Simulation summary

| Formula | Space group | Theory | Result |
|---|---|---|---|
| Zr5MnSi3 | P-62m | DFT-r2SCAN | cell volume 331.7 Å³; number of atoms in the cell 18 |
| KAu2SbS4 | I222 | r2SCAN+rVV10 | cell volume V (Z = 2) 426.6 Å³ |